Calculated properties

HSE run on Zr2N2O (#139) finished: bulk modulus K = 161 GPa
r2SCAN+U run on Ba2NiOsO6 (Fm-3m) finished: bulk modulus K = 146 GPa
MACE-MPA-0 (machine-learned potential) run on MgZr2C (#194) finished: bulk modulus K = 75 GPa
SevenNet-l3i5 (machine-learned potential) run on Ti4WCo3 (#123) finished: bulk modulus K = 165 GPa
r²SCAN run on Pd2Ge (#62) finished: bulk modulus K = 163 GPa
r²SCAN run on CuMg2IrO6 (#14) finished: bulk modulus K = 132 GPa
GGA-PBEsol run on BaIr2B2 (#70) finished: bulk modulus K = 168 GPa
r²SCAN run on Ba2CuO4 (I4/mmm) finished: bulk modulus K = 99 GPa
r2SCAN+rVV10 run on Ag8MnSb7S8 (P1) finished: bulk modulus K = 37 GPa
r²SCAN run on LiAsTeO6 (#146) finished: bulk modulus K = 151 GPa
r²SCAN run on Ca2PtO4 (I4/mmm) finished: bulk modulus K = 152 GPa
r²SCAN run on CoRh18Zn10B8 (#127) finished: bulk modulus K = 217 GPa